Calculated properties

tetragonal MgBeSi2P4 (I-4) by DFT-r2SCAN → average linear thermal expansion coefficient at 300 K 4.009 ×10⁻⁶ K⁻¹, Grüneisen γ(300 K) 0.607, constant-pressure heat capacity at 300 K 159.28 J/(mol K), standard entropy at 298.15 K 150.64 J/(mol K)
(11-20) trigonal MgCuS2 surface (P3m1), 7.6 Å slab by PBEsol+DMFT → electronic specific heat coefficient 3.576 mJ/(mol K²)
ScZn2Al (P4/mmm) by DFT-r2SCAN → E_above_hull 52 meV atom⁻¹, atomization energy per atom 2.99 eV/atom, DOS(E_F) 0.58 per eV per atom, bare electronic specific heat coefficient γ 5.48 mJ/(mol K²), crystallographic density D_x 5.08 g cm⁻³
orthorhombic Pd3PtS4 (Fmmm) by DFT-r2SCAN → average linear thermal expansion coefficient at 300 K 4.486 ×10⁻⁶ K⁻¹, Grüneisen γ(300 K) 0.770, constant-pressure heat capacity at 300 K 175.44 J/(mol K), standard entropy at 298.15 K 223.36 J/(mol K)
HgF2 (Fm-3m) by DFT-PBEsol → lowest zone-centre optic mode frequency (negative when imaginary) 186.8 cm⁻¹, standard entropy at 298.15 K 103.47 J/(mol K)
cubic MgIrCuGa (F-43m) by DFT-r2SCAN → E_above_hull 78 meV atom⁻¹, atomization energy per atom 4.21 eV/atom, DOS(E_F) 0.35 per eV per atom, bare electronic specific heat coefficient γ 3.32 mJ/(mol K²), crystallographic density D_x 10.36 g cm⁻³, spin-orbit-corrected formation energy per atom -0.301 eV/atom
orthorhombic WCo2B4 (Immm) by r2SCAN, harmonic → first phonon band gap edge ratio from r2SCAN (upper/lower, 1 when there is no gap) 1.2, phonon zero-point energy computed with the r2SCAN functional 81.9 meV atom⁻¹, r2SCAN phonon entropy S_ph(298 K) 105.0 J/(mol K)
orthorhombic Co4CuAgAl2 (Cmmm) by PBEsol+DMFT → electronic specific heat coefficient 99.20 mJ/(mol K²)
Y8C3NSe3 (R-3m) by DFT-r2SCAN → E_above_hull 31 meV atom⁻¹, atomization energy per atom 5.90 eV/atom, DOS(E_F) 0.25 per eV per atom, bare electronic specific heat coefficient γ 8.7 mJ/(mol K²), crystallographic density D_x 5.34 g cm⁻³
orthorhombic Ni8CuAg5 (Amm2) by PBEsol+DMFT → electronic specific heat coefficient 153.6 mJ/(mol K²)
tetragonal Co4Ni (I4/m) by PBEsol+DMFT → electronic specific heat coefficient 77.20 mJ/(mol K²)
Sr(BF4)3 (P63/m) by DFT-r2SCAN → E_above_hull 53 meV atom⁻¹, atomization energy per atom 5.02 eV/atom, DOS(E_F) 0.71 per eV per atom, bare electronic specific heat coefficient γ 26.7 mJ/(mol K²), crystallographic density D_x 2.62 g cm⁻³
orthorhombic YBi5 (Cmmm) by r2SCAN+rVV10 → E_above_hull 146 meV atom⁻¹, atomization energy per atom 3.08 eV/atom, DOS(E_F) 0.63 per eV per atom, bare electronic specific heat coefficient γ 8.94 mJ/(mol K²), crystallographic density D_x 10.3 g cm⁻³, spin-orbit-corrected formation energy per atom -0.244 eV/atom
hexagonal ZrRhIn (P-62m) by a learned potential, harmonic, on a structure that the potential relaxed and DFT didn't → MLIP ratio of the top to the bottom of the first phonon gap (1 if gapless) 1, zero-point vibrational energy (ZPVE) from a machine-learning interatomic potential 26.4 meV atom⁻¹, harmonic lattice entropy at 298 K from ML force field phonons 110.7 J/(mol K)
tetragonal CeCdBi2 (I4/mmm) by r2SCAN+rVV10 → E_above_hull 45 meV atom⁻¹, atomization energy per atom 3.24 eV/atom, DOS(E_F) 0.63 per eV per atom, bare electronic specific heat coefficient γ 5.96 mJ/(mol K²), crystallographic density D_x 9.65 g cm⁻³, spin-orbit-corrected formation energy per atom -0.535 eV/atom
orthorhombic ScAg2Au (Pmmn) by DFT-r2SCAN → E_above_hull 44 meV atom⁻¹, atomization energy per atom 3.72 eV/atom, DOS(E_F) 0.39 per eV per atom, bare electronic specific heat coefficient γ 3.68 mJ/(mol K²), crystallographic density D_x 10.55 g cm⁻³, spin-orbit-corrected formation energy per atom -0.431 eV/atom
tetragonal mercuric selenide (HgSe) (P4_2/mnm) by r2SCAN+rVV10 → E_above_hull 71 meV atom⁻¹, atomization energy per atom 1.91 eV/atom, DOS(E_F) 0.006 per eV per atom, bare electronic specific heat coefficient γ 0.026 mJ/(mol K²), crystallographic density D_x 7.60 g cm⁻³, spin-orbit-corrected formation energy per atom -0.195 eV/atom [experiment: HgSe (F-43m): cohesive energy = 1.82 eV per atom (298 K), density = 8.26 g/cm³ (298 K); HgSe (α, F-43m): formation enthalpy = -60 kJ/mol (298.15 K, third-law evaluation, gas flow vapour pressure)]
orthorhombic Ba3Cu2Al9 (Immm) by DFT-r2SCAN → E_above_hull 96 meV atom⁻¹, atomization energy per atom 3.51 eV/atom, DOS(E_F) 0.27 per eV per atom, bare electronic specific heat coefficient γ 9.0 mJ/(mol K²), crystallographic density D_x 3.96 g cm⁻³
monoclinic NiRh3Ge4 (Pm) by DFT-r2SCAN → E_above_hull 0.0 meV atom⁻¹, atomization energy per atom 5.05 eV/atom, DOS(E_F) 0.30 per eV per atom, bare electronic specific heat coefficient γ 5.68 mJ/(mol K²), crystallographic density D_x 9.26 g cm⁻³
trigonal Hf3TiSe5Te3 (P3m1) by PBEsol+DMFT → electronic specific heat coefficient 5.21 mJ/(mol K²)
MgMn3Rh4 (Pmmm) by DFT-r2SCAN → E_above_hull 0.0 meV atom⁻¹, atomization energy per atom 4.59 eV/atom, DOS(E_F) 0.73 per eV per atom, bare electronic specific heat coefficient γ 13.84 mJ/(mol K²), crystallographic density D_x 8.87 g cm⁻³
Hf5SnGe2 (I4/mcm) by DFT-r2SCAN → E_above_hull 52 meV atom⁻¹, atomization energy per atom 5.97 eV/atom, DOS(E_F) 0.82 per eV per atom, bare electronic specific heat coefficient γ 15.36 mJ/(mol K²), crystallographic density D_x 12.07 g cm⁻³, spin-orbit-corrected formation energy per atom -0.617 eV/atom
L10 MnGa (P4/mmm) by DFT-r2SCAN → specific heat c at T = 300 K 0.392 J g⁻¹ K⁻¹, electronic contribution to the heat capacity 0.6 J/(mol K)
monoclinic dirubidium rhodizonate (C2/m) by DFT-r2SCAN → vibrational entropy at 50 K 0.45 k_B per atom, vibrational entropy at 100 K 1.03 k_B per atom, vibrational entropy at 200 K 1.90 k_B per atom, vibrational entropy at 298 K 2.55 k_B per atom, vibrational entropy at 600 K 4.02 k_B per atom, vibrational entropy at 1000 K 5.34 k_B per atom
V3Mn3Ga2 (Pn-3m), double counting: fixed, bands: r2scan, kelvin: 600 by r2SCAN+DMFT at 600 K with a fixed double counting → magnetic-ion contribution to the states at the poorer edge of the DMFT gap (0 if there is no gap or a wide band sets it) 0.00 %, electronic heat capacity coefficient by DMFT 54.4 mJ/(mol K²)
monoclinic Ag3AuZn6 (P2_1/m) by DFT-r2SCAN → E_above_hull 34 meV atom⁻¹, atomization energy per atom 2.15 eV/atom, DOS(E_F) 0.24 per eV per atom, bare electronic specific heat coefficient γ 5.7 mJ/(mol K²), crystallographic density D_x 9.89 g cm⁻³, spin-orbit-corrected formation energy per atom -0.071 eV/atom
orthorhombic MgZnTe2 (Pna2_1) by r2SCAN+rVV10 → vibrational entropy at 50 K 27.2 J/(mol K), vibrational entropy at 100 K 65.2 J/(mol K), vibrational entropy at 200 K 121.2 J/(mol K), vibrational entropy at 298 K 158.0 J/(mol K), vibrational entropy at 600 K 226.0 J/(mol K), vibrational entropy at 1000 K 276.4 J/(mol K)
CuClI (P-1) by PBEsol+DMFT → electronic specific heat coefficient 2.625 mJ/(mol K²)
tetragonal Rh2PdInB (P4/mmm) by DFT-r2SCAN → E_above_hull 29 meV atom⁻¹, atomization energy per atom 5.16 eV/atom, DOS(E_F) 0.10 per eV per atom, bare electronic specific heat coefficient γ 1.15 mJ/(mol K²), crystallographic density D_x 10.3 g cm⁻³
monoclinic KPuIrO6 (C2/m) by DFT-r2SCAN → E_above_hull 104 meV atom⁻¹, atomization energy per atom 4.97 eV/atom, DOS(E_F) 0.17 per eV per atom, bare electronic specific heat coefficient γ 3.69 mJ/(mol K²), crystallographic density D_x 6.53 g cm⁻³, spin-orbit-corrected formation energy per atom -1.901 eV/atom
AlB2-type niobium diboride (NbB2) (P6/mmm) by PBEsol+DMFT → electronic specific heat coefficient 2.709 mJ/(mol K²) [experiment: Sommerfeld coefficient = 2.361 mJ/(mol K²)]
TiTa2Nb2B6 (Cmmm) by DFT-r2SCAN → E_above_hull 14 meV atom⁻¹, atomization energy per atom 7.34 eV/atom, DOS(E_F) 0.18 per eV per atom, bare electronic specific heat coefficient γ 4.7 mJ/(mol K²), crystallographic density D_x 9.43 g cm⁻³, spin-orbit-corrected formation energy per atom -0.923 eV/atom